| Crystal | Space group | Case | Method | Remark | Result | measured |
|---|---|---|---|---|---|---|
| rhombohedral BiAuSeS | #160 | - | r2SCAN shifted to the HSE06 gap + spin-orbit coupling | - | refractive index at long wavelengths 3.24; electronic permittivity 10.5; refractive index at 589 nm 4.19; birefringence at long wavelengths 0.223; birefringence at 589 nm 0.354; onset of direct absorption at 1 per μm 1.49 eV | - |
| hexagonal ordered Cs2RbSb0.5P0.5 | #187 | - | PBEsol+D3(BJ) | - | volume 42.9 Å³/atom | - |
| monoclinic K2Ru(NO)(NO2)2Cl3 | #11 | - | DFT (r2SCAN) | - | bulk over shear modulus 2.43; longitudinal sound speed 3.13 km/s; transverse sound speed 1.61 km/s; mean sound speed 1.81 km/s; Debye temperature 202 K; minimum lattice thermal conductivity 0.50 W/(m K) | - |
| rhombohedral ordered Ga0.8Al0.2Sb | #160 | antimony-on-gallium antisite defect, site at 0 0 0, multiplicity 3, Wyckoff letter a | r2SCAN+rVV10 with HSE06 band edges | further charges may be stable | emission width at 300 K (electron capture at charge +2) 0.17 eV | - |
| Nb2B3(010) deposited on Ca2Ge(100) | - | - | r2SCAN+rVV10 | this method failed a lab check: work of separation | work of separation 2.03 J/m² | - |
| monoclinic Eu2FeVO6 | #14 | - | r2SCAN+U | One compound that might be among its lowest competing phases, EuFe5O7 (structure by analogy, space group Cmcm, with 26 atoms in its primitive cell), went uncalculated, so the energy above the hull may be too low | energy above hull 0.0 meV/atom | - |
| monoclinic Ca2InOsO6 | #14 | - | DFT (r2SCAN) | - | rms displacement at 298 K (Os, a) 0.053 Å; rms displacement at 298 K (Os, b) 0.051 Å; rms displacement at 298 K (Os, c) 0.053 Å; rms displacement at 298 K (O, a) 0.082 Å; rms displacement at 298 K (O, b) 0.082 Å; rms displacement at 298 K (O, c) 0.085 Å | - |
| monoclinic C2H5N3S2 | #4 | - | r2SCAN+rVV10 | - | electron mass (at 5° from [101]) 2.2 m_e; electron mass (along b) 6.7 m_e; electron mass (at 23° from a) 17 m_e | - |
| cubic Sr3YScAs4 | #218 | - | DFT (r2SCAN) | - | net magnetic moment 0.00 μB/atom | - |
| cubic Mn2FeCo | #216 | - | DFT (r2SCAN) | - | volume 12.6 Å³/atom | - |
| tetragonal La3MgSn12 | #123 | - | DFT (r2SCAN) | - | width of hyperbolic range 0.00 eV; mean interband ε2 from 800 to 2500 nm 68 | - |
| Ti2TaCu6 | P6/mmm | - | DFT (r2SCAN) | metallic, and in good metals electrons carry most of the heat | electronic thermal conductivity by Wiedemann Franz at 300 K 39 W/(m K); bulk over shear modulus 2.20; longitudinal sound speed 5.35 km/s; transverse sound speed 2.85 km/s; mean sound speed 3.18 km/s; Debye temperature 401 K; minimum lattice thermal conductivity 1.1 W/(m K) | - |
| monoclinic BaLaZn2Si2 | #12 | - | DFT (r2SCAN) | - | volume 24.6 Å³/atom | - |
| hexagonal Na3Sb | P63/mmc | at 2 GPa | GW (G0W0@HSE06) | - | calculated band gap 1.69 eV | Na3Sb (hexagonal, Na3As type, P63/mmc): band gap 1.1 eV (n-type) |
| FeCo3Ga2 | P-3m1 | (0001) surface, ending in Ga over Co and Ga and, on the other side, ending in Co over Ga | DFT (r2SCAN) | - | mean surface energy 1.94 J/m²; mean tensile surface stress averaged over directions 1.0 N/m | - |
| rhombohedral CuInSi2O6 | #146 | +1% isotropic strain within the (0001) plane | LAK | - | calculated smallest direct gap 0.966 eV | - |